Crystal	Space group	Method	Result
HfIr2B2	I4/mmm, no. 139	DFT (PBEsol)	unit cell volume 121.6 Å³; number of atoms in the cell 10
Sc2SiS	Cmcm	DFT (r2SCAN)	volume of the unit cell (16 atoms) 286.6 Å³; volume per atom 17.91 Å³
high quartz (SiO2)	-	Tersoff (force field)	cell volume (Z = 3) 128.5 Å³
delafossite CuInO2	-	r2SCAN+U+rVV10	unit cell volume (hexagonal axes) 162.7 Å³; number of atoms in the cell 12; volume per atom 13.56 Å³
Ag3In3Sn2	Pmm2, no. 25	PET-OMAD-S (machine-learned potential)	volume of the unit cell 178.4 Å³; number of formula units Z 1
CuSc7Zr8N16	P-3m1	DFT (r2SCAN)	conventional cell volume (32 atoms) 382.7 Å³
Hf2NbTa2C5	Imm2, no. 44	DFT (r2SCAN)	volume of the unit cell (Z = 2) 232.7 Å³; volume per atom 11.63 Å³
Sb2Al5P4As3	R3m, no. 160	DFT (PBEsol)	cell volume (hexagonal axes) 998.3 Å³; number of formula units Z 3